Calculated properties

When Pu1 Te1 in Pm-3m is calculated with DFT-LDA, the net magnetic moment is 5.77 μB/formula unit.
When Y2Te2Se in Immm is calculated with HSE06+D3, the net magnetic moment is 0.00 μB/formula unit.
When Ni2 Pt1 in P-3m1 is calculated with DFT (PBEsol) (remark: another spin order may be lower), the net magnetic moment is 1.72 μB/formula unit.
When Co3 Ga1 Lu2 in P63/mmc is calculated with r2SCAN meta-GGA, the net magnetic moment is 3.86 μB/formula unit.
We ran r2SCAN+rVV10 on Li2SrCaH6 in P4/mmm and found that its net magnetic moment is 0.00 μB/formula unit.
We ran DFT (PBEsol) on N1 Sn1 Sr1 in P4/nmm and found that its net magnetic moment is 0.00 μB/formula unit.
We ran r2SCAN meta-GGA on Lu1 Nb3 O6 in R-3 and found that its net magnetic moment is 0.00 μB/formula unit.
We ran r2SCAN meta-GGA on Mn4 N3 Zn1 in P63/mmc and found that its net magnetic moment is 0.00 μB/formula unit.
We ran B3LYP on Br1 Cr1 S1 in Pmmn and found that its net magnetic moment is 3.0 μB/formula unit.
We ran vdW-DF-cx on Zr2VSnSe8 in P-3m1 (remark: another spin order may be lower) and found that its net magnetic moment is 1.13 μB/formula unit.
When Be2 N3 V1 in Cmc21 is calculated with r2SCAN meta-GGA, the net magnetic moment is 0.00 μB/formula unit.
When tetragonal AgInS2 is calculated with r2SCAN meta-GGA, the net magnetic moment is 0.00 μB/formula unit.
When Au2 Cu1 O4 in P4/m is calculated with r2SCAN meta-GGA, the net magnetic moment is 0.00 μB/formula unit.
We ran DFT (PBEsol) on Ga2 Pd4 Sr1 Y1 in P-6m2 and found that its net magnetic moment is 0.00 μB/formula unit.
When Co1 Pr2 Ru3 Si4 in P-4m2 is calculated with r2SCAN meta-GGA (remark: 4f moments left out), the net magnetic moment is 0.00 μB/formula unit.
When Co8 Fe1 in I4/mmm is calculated with r2SCAN meta-GGA, the net magnetic moment is 17.16 μB/formula unit.
We ran vdW-DF-cx on K1 La1 Ru2 S6 in P4/mmm (remark: doubtful; another spin order may be lower) and found that its net magnetic moment is 2.32 μB/formula unit.
We ran HSE06 hybrid DFT on SrLaMgTaO6 in P21 and found that its net magnetic moment is 0.00 μB/formula unit.
We ran r2SCAN meta-GGA on CaSc7Ta2C6Cl6 in C2/m and found that its net magnetic moment is 0.00 μB/formula unit.
When Y3AgN in Imma is calculated with r2SCAN meta-GGA, the net magnetic moment is 0.00 μB/formula unit.
We ran DFT (PBEsol) on Hf2 N5 Sc1 Ti1 in Cm and found that its net magnetic moment is 0.00 μB/formula unit.
When Ir4 La1 Sb9 Sn3 in R3 is calculated with r2SCAN+rVV10, the net magnetic moment is 0.00 μB/formula unit.
We ran DFT (PBE) on La2 Mg1 Mn1 O6 in I4/m and found that its net magnetic moment is 0.00 μB/formula unit.
When Sc2TaPd9 in P4/mmm is calculated with r2SCAN meta-GGA, the net magnetic moment is 0.00 μB/formula unit.
We ran DFT (PBE) on KMg4Bi3 in Cmcm and found that its net magnetic moment is 0.00 μB/formula unit.
When Ca3 O6 W1 in P-31c is calculated with r2SCAN+U, the net magnetic moment is 0.00 μB/formula unit.
We ran r2SCAN+D4 on Cd1 Hg1 O2 in C2/m and found that its net magnetic moment is 0.00 μB/formula unit.
We ran r2SCAN+rVV10 on La2Ac4O6Te3 in Fmmm and found that its net magnetic moment is 0.00 μB/formula unit.
When Ba1 Fe2 O4 in P6322 is calculated with r2SCAN meta-GGA, the net magnetic moment is 0.00 μB/formula unit.
We ran r2SCAN+rVV10 on Br3 Cs1 Sn1 in Im-3 and found that its net magnetic moment is 0.00 μB/formula unit.
We ran r2SCAN meta-GGA on perovskite CsCaH3 in Pm-3m and found that its net magnetic moment is 0.00 μB/formula unit.
When ThCr2Si2-type SrPd2Sb2 in I4/mmm is calculated with r2SCAN+rVV10, the net magnetic moment is 0.00 μB/formula unit.